Calculations on AgPdRb₂F₆ (Fm3̄m) with PET-MAD-S 1.6 (machine-learned potential) yield a volume of the unit cell (40 atoms) of 649.8 Å³. With rev-vdW-DF2, we obtain for Pt₂S₂SeTe (P3m1) a volume of the unit cell (6 atoms) of 127.7 Å³. Calculations on RuMoSe₂Te₂ (P2/m) with PET-OMat-S (machine-learned potential) yield a volume of the unit cell (Z = 1) of 130.6 Å³. Calculations on In₃PAs₂ (P3m1) with DFT-PBEsol yield a volume of the unit cell of 163.4 Å³, a number of formula units Z of 1 and a volume per atom of 27.24 Å³. Calculations on Zn₃LiK₂F₁₂ (R3̄m) with DFT (r2SCAN) yield a volume of the unit cell (hexagonal axes) of 763.0 Å³ and a number of atoms in the cell of 54. Calculations on wurtzite-derived MgGeN₂ with DFT-PBEsol yield a volume of the unit cell of 188.4 Å³ and a number of atoms in the cell of 16. With PET-MAD-S 1.6 (machine-learned potential), we obtain for K2AgYI6 (R3) a volume of the unit cell (hexagonal axes) of 1247 Å³, a number of atoms in the cell of 30 and a volume per atom of 41.58 Å³. Calculations on V₂NbTaO₁₀ (Pm) with DFT (LDA) yield a volume of the unit cell of 175.8 Å³, a number of formula units Z of 1 and a volume per atom of 12.56 Å³. Calculations on hcp Al (P6₃/mmc) with MS2 yield a volume of the unit cell (2 atoms) of 32.85 Å³. Calculations on InAu₅K₃ (Imma) with DFT (r2SCAN) yield a volume of the unit cell (Z = 4) of 934.6 Å³ and a volume per atom of 25.96 Å³. Calculations on antipolar orthorhombic ZrO₂ with rigid-ion Morse (force field) yield a volume of the unit cell of 284.9 Å³ and a number of formula units Z of 8. Calculations on V3WCr4 (P4/mmm) with DFT (r2SCAN) yield a volume of the unit cell of 103.0 Å³ and a number of atoms in the cell of 8. With vdW-DF-cx, we obtain for Ga₂Ta₃B₂ (Immm) a volume of the unit cell (14 atoms) of 182.8 Å³. Calculations on Ti₂ZrBa₃O₉ (P4/mmm) with rigid-ion Morse (force field) yield a volume of the unit cell (Z = 1) of 203.0 Å³. Calculations on Mo₃NiTe₃ (C2/m) with vdW-DF-cx yield a volume of the unit cell (28 atoms) of 596.4 Å³. Calculations on Y₂CSe (R3̄m) with HISS yield a volume of the unit cell (hexagonal axes) of 240.2 Å³ and a number of atoms in the cell of 12. Calculations on AlBN₂ (P3m1) with PET-OMat-S (machine-learned potential) yield a volume of the unit cell (Z = 1) of 33.44 Å³. Calculations on Zn₃Cu₂O₅ (R3m) with SevenNet-0 (machine-learned potential) yield a volume of the unit cell (hexagonal axes, Z = 3) of 363.7 Å³. With PET-OMAD-S+D3(BJ) (machine-learned potential), we obtain for defect chalcopyrite Al₂HgSe₄ a volume of the unit cell (Z = 2) of 337.0 Å³ and a volume per atom of 24.07 Å³. With DFT-PBEsol, we obtain for ZrNb2C2 (Immm) a volume of the unit cell (Z = 2) of 138.3 Å³. Calculations on Fe₃Co₂Cs₃O₁₀ (C2) with r2SCAN+U yield a volume of the unit cell (Z = 4) of 1410 Å³. With SCAN, we obtain for AgIn2 (C2/m) a volume of the unit cell (6 atoms) of 130.6 Å³. With SevenNet-l3i5 (machine-learned potential), we obtain for Hf₂InAuO₆ (P4/mmm) a volume of the unit cell of 135.8 Å³, a number of atoms in the cell of 10 and a volume per atom of 13.58 Å³. Calculations on ZnCdMg₂S₃O (Pm) with DFT (LDA) yield a volume of the unit cell of 153.9 Å³ and a number of formula units Z of 1.